Calculations on C14H24Ag2F4O4S4 (P-1) with r2SCAN+rVV10 yield a distance between the nearest hydrogen and carbon atoms of 1.09 Å, a distance between the nearest carbon and oxygen atoms of 1.24 Å, a distance between the nearest carbon and fluorine atoms of 1.36 Å, a distance between the nearest carbon and sulfur atoms of 1.81 Å and a distance between the nearest silver and oxygen atoms of 2.32 Å.
Calculations on Cs<sub>2</sub>EuBr<sub>2</sub>Cl<sub>2</sub> (No. 139) with r2SCAN+rVV10 yield a main component V<sub>zz</sub> of the EFG tensor at Cs of -1.78 ×10²¹ V/m², a η<sub>Q</sub>(Cs) of 0.00, a magnitude of e²qQ/h at the Cs site of 0.148 MHz, a highest nuclear quadrupole resonance frequency of cesium of 0.032 MHz, a main component V<sub>zz</sub> of the EFG tensor at Eu of 2.77 ×10²¹ V/m² and a η<sub>Q</sub>(Eu) of 0.00.